Simulation summary

AlIn₂MnS₆ in C2/c, no. 15
functional: DFT-r2SCAN
n(S 3p) per atom summed over filled states: 4.7
occupied S 3p band centre relative to the VBM: -2.71 eV

Al₃FeHf₂ in P6₃/mmc, no. 194
functional: DFT-r2SCAN
mean atomic volume: 16.4 Å3/atom

ordered Cs₀.₅Rb₀.₅Te in Pmc2₁, no. 26, -2% biaxial strain in the (001) plane
functional: DFT-HSE06
maximum first-shell bond length around rubidium: 4.167 Å

Mn₂Pt₉Rh in P4/mmm, no. 123
functional: r2SCAN+SOC
MCA constant: 6.71 MJ/m³
magnetocrystalline anisotropy (MCA): 3.8 meV per magnetic atom

GaHf₂Ni₄Zn in P3̄m1, no. 164, +0.8% uniaxial strain along [1-100]
functional: DFT-r2SCAN
calculated E_gap: 0.00 eV

IrMo₃V₄ in P4/mmm, no. 123
functional: DFT-r2SCAN
reflectance trough wavelength: 400 nm
reflectivity at the dip wavelength: 57 %

Sr5Mg3 in P4/mmm
functional: DFT-r2SCAN
C_abs/V of a small sphere in water (400–700 nm): 47 μm²/μm³
C_abs/V of a small sphere in water (700–1350 nm): 6.8 μm²/μm³

InSe₂Ta in P6̄m2, no. 187
functional: r2SCAN+rVV10
shear modulus μ: 25 GPa
Young modulus: 64 GPa

P63/mmc Pt2B(10-10) on Pnma Sr2Sn(001)
functional: r2SCAN+rVV10 with HSE06 band edges
remark: this method failed a lab check: a barrier's change between two metals on one substrate
ΦBn: 0.61 eV
ΦBp: -0.09 eV

ordered Cd₀.₈₇₅Mg₀.₁₂₅S₀.₇₅Se₀.₂₅ in P3m1, no. 156
functional: DFT-HSE06
calculated E_gap: 1.88 eV

Ba₃O₉TcY₂ in P3̄m1, no. 164
functional: DFT-r2SCAN
mean Bader atomic volume of barium: 23.6 Å³
mean Bader atomic volume of yttrium: 11.8 Å³
mean Bader atomic volume of technetium: 8.8 Å³
mean Bader atomic volume of oxygen: 14.2 Å³

Ru₃Sc₂Zr in P3̄m1, no. 164
functional: DFT-r2SCAN
DOS at the Fermi level: 0.53 per eV per atom